GaAg2Mg3Y3 [P-62m, #189] by r²SCAN -> unscreened Drude plasma energy 3.62 eV, unscreened plasma energy (minimum over polarisation directions) 2.88 eV, energy of the lowest-lying plasmon 12.08 eV, −Re(ε)/Im(ε) at a wavelength of 633 nm 0.37, absorptance averaged over the solar spectrum in the opaque limit 36 %, daylight transmittance of a 10 nm film 27 %
GaZnHf [P6_3/mmc, #194] by r²SCAN -> unscreened Drude plasma energy 4.39 eV, unscreened plasma energy (minimum over polarisation directions) 3.36 eV, energy of the lowest-lying plasmon 16.33 eV, absorptance averaged over the solar spectrum in the opaque limit 48 %, daylight transmittance of a 10 nm film 25 %, hyperbolic spectral bandwidth Δ(ħω) 0.00 eV
modified-fluorite ruthenium(IV) oxide by r²SCAN -> unscreened Drude plasma energy 2.62 eV, energy of the lowest-lying plasmon 10.99 eV, −Re(ε)/Im(ε) at a wavelength of 633 nm 0.67, absorptance averaged over the solar spectrum in the opaque limit 49 %, daylight transmittance of a 10 nm film 58 %, average interband ε₂ between 800 and 2500 nm 35 [observed: RuO2 (P42/mnm): plasma energy 5.22 eV (Drude term of Drude-Lorentz fit, bulk)]
GaCu2Ba [Pmmn, #59] by r²SCAN -> unscreened Drude plasma energy 4.30 eV, unscreened plasma energy (minimum over polarisation directions) 2.26 eV, energy of the lowest-lying plasmon 2.87 eV, width of the transparency window above the plasmon 0.00 eV, −Re(ε)/Im(ε) at a wavelength of 633 nm 0.39, absorptance averaged over the solar spectrum in the opaque limit 39 %
InPd2Mg2 [Fdd2, #43] by r²SCAN -> unscreened Drude plasma energy 4.66 eV, unscreened plasma energy (minimum over polarisation directions) 3.98 eV, energy of the lowest-lying plasmon 11.18 eV, −Re(ε)/Im(ε) at a wavelength of 633 nm 0.73, absorptance averaged over the solar spectrum in the opaque limit 31 %, daylight transmittance of a 10 nm film 25 %
AlTiPt2 [Pmmn, #59] by r²SCAN -> unscreened Drude plasma energy 3.71 eV, unscreened plasma energy (minimum over polarisation directions) 2.89 eV, absorptance averaged over the solar spectrum in the opaque limit 45 %, daylight transmittance of a 10 nm film 25 %, average interband ε₂ between 800 and 2500 nm 32
Cu4PtHf [F-43m, #216] by r²SCAN -> unscreened Drude plasma energy 3.12 eV, energy of the lowest-lying plasmon 1.61 eV, width of the transparency window above the plasmon 0.00 eV, absorptance averaged over the solar spectrum in the opaque limit 42 %, daylight transmittance of a 10 nm film 20 %, average interband ε₂ between 800 and 2500 nm 40
Nb5Ru6Ge [Immm] by r²SCAN -> unscreened Drude plasma energy 3.12 eV, unscreened plasma energy (minimum over polarisation directions) 2.55 eV, energy of the lowest-lying plasmon 23.58 eV, absorptance averaged over the solar spectrum in the opaque limit 40 %, daylight transmittance of a 10 nm film 12 %, hyperbolic spectral bandwidth Δ(ħω) 0.00 eV